Calculations on monoclinic CaO8P2Ru (space group C2/m) with DFT (r2SCAN) yield a B/G of 1.60, a longitudinal elastic wave velocity (v_l) of 6.40 km s⁻¹, a transverse acoustic velocity of 3.74 km s⁻¹, a v_m of 4.14 km s⁻¹, a T_D of 537 K and a minimum phonon thermal conductivity of 1.5 W/m-K.